DFT results

Task: estimate the PBEsol with the coupling to phonons result for ZrNb2C3 (P-3m1).
Answer: electronic specific heat coefficient γ 6.24 mJ/(mol K²)

Task: estimate the PBEsol with the coupling to phonons result for W2Tc5Ge2 (I4/mmm).
Answer: electronic specific heat coefficient γ 22.56 mJ/(mol K²)